First-principles data

ThPtGe (space group #38) was studied in r²SCAN, where its unit cell volume equals 397.4 Å³ and its number of atoms in the cell equals 18. Within r²SCAN, ThGa (space group #62) is found to have a unit cell volume (Z = 8) of 411.4 Å³. Ba4Re6O19 (space group I23) was studied in r²SCAN, where its unit cell volume equals 828.2 Å³ and its number of formula units Z equals 2. Within HSE, TlTiSbO6 (space group #149) is found to have a unit cell volume (Z = 1) of 109.4 Å³. LiNbO3-type MgGeO3 was studied in r²SCANh, where its unit cell volume (hexagonal axes) equals 280.5 Å³ and its number of atoms in the cell equals 30. Sc4SbTe3 (space group #139) was studied in r²SCAN, where its unit cell volume equals 408.5 Å³ and its number of atoms in the cell equals 16. Within r²SCAN, LiZrP (space group #139) is found to have a unit cell volume (12 atoms) of 192.0 Å³. LiTaIrIn (space group #216) was studied in r²SCAN, where its unit cell volume equals 252.2 Å³ and its number of formula units Z equals 4. Within optB88-vdW, Ba4Pt2ZnCuSb4 (space group #44) is found to have a unit cell volume of 728.3 Å³ and a number of atoms in the cell of 24. ordered CoGe1.5Si0.5 (space group #39) was studied in PET-OMat-S (machine-learned potential), where its unit cell volume equals 339.7 Å³ and its number of atoms in the cell equals 24. Within HSE03, Al4NP2Sb (space group #115) is found to have a unit cell volume (8 atoms) of 152.3 Å³ and a volume per atom of 19.04 Å³. SnGe2O6 (space group C2/m) was studied in HSE, where its unit cell volume equals 194.9 Å³, its number of atoms in the cell equals 18 and its volume per atom equals 10.83 Å³.